3R-tungsten disulphide, Cl incorporated on the S sublattice (Cl(S)), lattice site 3a (0 0 0.42), growth environment most favourable for its incorporation by r²SCAN+rVV10 with HSE06 band edges → E_f(q = +1, E_F = E_VBM) 0.46 eV, E_f(q = 0, E_F = E_VBM) 1.58 eV, E_f(q = -1, E_F = E_VBM) 3.03 eV
hexagonal Ru(10-11)/wurtz-kesterite Ag2ZnSiS4(010) interface, lattice match 2 by r²SCAN+rVV10 → shortest nearest-neighbor distance across the interface 2.38 angstrom, interface dipole potential 0.0553 eV
CuV3(PO4)4 (Pm) by HSE06 → max abs(m) in V atomic spheres 1.53 μB, max abs(m) in Cu atomic spheres 0.77 μB
monoclinic Ag2ScO4 (No. 15) by r2SCAN → shortest Ag–O bond length 2.00 angstrom, shortest Sc–O bond length 2.19 angstrom